Calculated properties

When tetragonal Ti2MnPt2CuIn2 (space group P-4m2) is calculated with DFT-r2SCAN (remark: doubtful), the volume of the conventional unit cell (Z = 1) is 129.3 Å³.
When RuCoSi (space group Pm) is calculated with r2SCAN+rVV10, the volume of the conventional unit cell (Z = 4) is 141.3 Å³ and the volume per atom is 11.78 Å³.
When Sb2STe2 (space group C2/m) is calculated with r2SCAN+D3(BJ), the volume of the conventional unit cell (10 atoms) is 298.0 Å³ and the volume per atom is 29.80 Å³.
We ran DFT-r2SCAN on tetragonal Y5Zn4In (space group P4/mmm) and found that its volume of the conventional unit cell (Z = 1) is 233.9 Å³.
We ran LAK on tetragonal HfRh2Ga (space group I4/mmm) and found that its volume of the conventional unit cell (Z = 2) is 127.2 Å³ and its volume per atom is 15.91 Å³.
We ran DFT-HSE06 on hexagonal U2Zr (space group P6/mmm) and found that its volume of the conventional unit cell is 61.39 Å³ and its number of formula units Z is 1.
When cubic HfRhNiSn (space group F-43m) is calculated with DFT-r2SCAN, the volume of the conventional unit cell (16 atoms) is 257.3 Å³ and the volume per atom is 16.08 Å³.
We ran rev-vdW-DF2 on monoclinic Sn2HfH8 (space group C2/m) and found that its volume of the conventional unit cell (Z = 2) is 247.7 Å³ and its volume per atom is 11.26 Å³.
When hexagonal LuRu3B2 (space group P6/mmm) is calculated with DFT-r2SCAN, the volume of the conventional unit cell (Z = 1) is 77.10 Å³.
We ran r2SCAN+rVV10 on Sb3SeCl7 (space group Cm) and found that its volume of the conventional unit cell is 682.9 Å³ and its number of formula units Z is 2.
When hexagonal BiSeCl (space group P6_3mc) is calculated with MACE-MPA-0+D3(BJ) (machine-learned potential), the volume of the conventional unit cell is 178.2 Å³ and the number of formula units Z is 2.
When rutile-type ZrO2 (space group P4_2/mnm) is calculated with SCAN, the volume of the conventional unit cell (6 atoms) is 76.95 Å³.